With r²SCAN, we obtain for ZrPtAuZn (F-43m) a Re ε_r at 633 nm wavelength of -1.6 and an imaginary part of the dielectric constant at a wavelength of 633 nm of 7.8. Calculations on Mn2FeNi (I-4m2) with MEAM (force field) (remark: without LO-TO splitting) yield a top zone-centre optical mode of 238 1/cm.